compound	symmetry	functional	remark	result
BeZnGe2As4	I-42m, tetragonal	WC	-	cell volume V (Z = 2) 336.0 Å³
ordered ZrSb0.5P0.5	P6_3/mmc, hexagonal	GGA-PBEsol	-	cell volume V 164.8 Å³; number of atoms in the cell 8
BiMnSe2	R-3m	r2SCAN+rVV10	-	cell volume V (hexagonal axes, Z = 3) 297.8 Å³
AsNS2F6	C2/m	vdW-DF3-opt1	-	cell volume V 304.2 Å³; number of formula units Z 2
Mg3Cu6AlGa2	C2/m, monoclinic	optPBE-vdW	-	cell volume V 351.5 Å³; number of formula units Z 2
ZrTe2	R-3m	r2SCAN+rVV10	-	cell volume V (hexagonal axes, Z = 3) 288.7 Å³
Cd	Fm-3m	GGA-PBEsol	doubtful	cell volume V 82.91 Å³; number of atoms in the cell 4
TaW2Ge	Ama2	SevenNet-0 (machine-learned potential)	-	cell volume V 254.6 Å³; number of atoms in the cell 16; volume per atom 15.91 Å³
Cr6AlSn	R-3	r²SCAN	-	cell volume V (hexagonal axes) 375.8 Å³; number of atoms in the cell 24
ZrTiC2	Pmmn	r2SCAN+SOC	-	cell volume V 93.23 Å³; number of formula units Z 2; volume per atom 11.65 Å³
NaCoRhF6	P312, trigonal	GGA-PBEsol	-	cell volume V 118.3 Å³; number of atoms in the cell 9; volume per atom 13.14 Å³
Sc2InN3	P-3m1, trigonal	GGA-PBE	-	cell volume V 72.21 Å³; number of formula units Z 1
Ir3Be2Si	P-3m1	r²SCAN	-	cell volume V (6 atoms) 68.94 Å³
Hf8Ti4OsRu3	I4/mmm, tetragonal	BEEF-vdW	-	cell volume V (32 atoms) 592.6 Å³
SrCuF6	R-3m	GGA-PBEsol	-	cell volume V (hexagonal axes, 24 atoms) 295.7 Å³
calcium titanate	P4mm, tetragonal	MACE-MPA-0 (machine-learned potential)	-	cell volume V 65.31 Å³; number of formula units Z 1